First-principles data

## monoclinic aluminium niobate, W-on-Nb substitution
r2SCAN with HSE06 band edges results
remark: further charges may be stable
0–0 transition energy for hole capture starting from charge state 0: 4.08 eV
structural relaxation energy after a defect of charge 0 captures a hole: 0.86 eV
average vibrational quantum for hole capture by a center of charge 0: 92 meV
peak photon energy emitted if hole capture by the 0 charge state is radiative: 3.23 eV